Simulation summary

Q: What does rVV10 give for S2Se2TiW in P-3m1?
A: The unit cell volume (Z = 2) is 246.6 Å³.

Q: What does LDA give for zinc-blende BiIn?
A: The volume of the conventional unit cell (Z = 4) is 297.4 Å³.

Task: estimate the PBEsol result for Ge11C in C2.
Answer: unit cell volume (24 atoms) 449.9 Å³

Task: estimate the r²SCAN+rVV10 result for chalcostibite CuS2Sb.
Answer: unit cell volume 328.7 Å³ and number of atoms in the cell 16

Q: What does r2SCAN give for Al2Ga3Sb4Si in P1?
A: The cell volume (10 atoms) is 277.4 Å³.

Task: estimate the BLYP result for FeB-type LaSi in Pnma.
Answer: cell volume V 217.0 Å³, number of formula units Z 4 and volume per atom 27.12 Å³

Task: estimate the PBEsol result for Be2BiI in P3m1.
Answer: unit cell volume 101.9 Å³ and number of formula units Z 1

Task: estimate the MACE-MPA-0 (a learned potential that was trained on PBE), at its own relaxed structure and not DFT's result for hexagonal Si3Ti5.
Answer: unit cell volume 247.8 Å³ and number of atoms in the cell 16

Q: What does PET-MAD-S 1.6 (machine-learned potential) give for PbTe2 in I4/mcm?
A: The cell volume V is 404.2 Å³ and the number of formula units Z is 4.

Task: estimate the PBEsol result for AlAs2B in P-3m1.
Answer: unit cell volume (4 atoms) 60.19 Å³

Q: What does PBE give for LuRh in Pm-3m?
A: The cell volume V is 37.96 Å³, the number of formula units Z is 1 and the volume per atom is 18.98 Å³.

Q: What does Stillinger-Weber (force field) give for Hg2Zn3S3Te2 in Cm?
A: The conventional cell volume is 503.0 Å³ and the number of atoms in the cell is 20.